First-principles data

## Ag7Cu2Pd2 (space group #12)
r²SCAN results
energy above hull: 103 meV/atom
cohesive energy: 3.24 eV/atom
states at Fermi level: 0.27 per eV per atom
unenhanced Sommerfeld coefficient: 7.2 mJ/(mol K²)
density: 10.14 g/cm³

## Ti2Nb3Ge3 (space group Cmcm)
r²SCAN results
energy above hull: 49 meV/atom
cohesive energy: 5.65 eV/atom
states at Fermi level: 0.73 per eV per atom
unenhanced Sommerfeld coefficient: 13.84 mJ/(mol K²)
density: 7.55 g/cm³

## SnTa3S8 (space group P63mc)
r²SCAN results
energy above hull: 59 meV/atom
cohesive energy: 5.19 eV/atom
states at Fermi level: 0.35 per eV per atom
unenhanced Sommerfeld coefficient: 9.8 mJ/(mol K²)
density: 5.65 g/cm³
formation energy with spin-orbit coupling: -0.958 eV/atom

## Ga2La (space group #191)
r²SCAN results
energy above hull: 0.0 meV/atom
cohesive energy: 4.02 eV/atom
states at Fermi level: 0.45 per eV per atom
unenhanced Sommerfeld coefficient: 3.21 mJ/(mol K²)
density: 6.44 g/cm³
experiment: Sommerfeld coefficient = 5.1 mJ/(mol K²) (specific heat)

## Hf3Pd12Ag (space group P4/mmm)
r²SCAN results
energy above hull: 0.0 meV/atom
cohesive energy: 5.14 eV/atom
states at Fermi level: 0.28 per eV per atom
unenhanced Sommerfeld coefficient: 10.6 mJ/(mol K²)
density: 12.66 g/cm³
formation energy with spin-orbit coupling: -0.693 eV/atom

## SnCu2Y5 (space group #140)
r²SCAN results
energy above hull: 23 meV/atom
cohesive energy: 4.34 eV/atom
states at Fermi level: 0.90 per eV per atom
unenhanced Sommerfeld coefficient: 16.96 mJ/(mol K²)
density: 5.63 g/cm³
formation energy with spin-orbit coupling: -0.388 eV/atom

## RuCrV2 (space group #225)
r²SCAN results
energy above hull: 26 meV/atom
cohesive energy: 5.04 eV/atom
states at Fermi level: 0.54 per eV per atom
unenhanced Sommerfeld coefficient: 5.08 mJ/(mol K²)
density: 8.07 g/cm³

## eta-Sn4Au (space group #68)
r²SCAN results
energy above hull: 80 meV/atom
cohesive energy: 3.27 eV/atom
states at Fermi level: 0.43 per eV per atom
unenhanced Sommerfeld coefficient: 5.05 mJ/(mol K²)
density: 8.75 g/cm³
formation energy with spin-orbit coupling: 0.023 eV/atom
experiment: Sn4Au (phase not stated): formation enthalpy = -9.25 kcal/mol (298.15 K); Sn4Au (η, PtSn4 type, Aea2): density = 9.2 g/cm³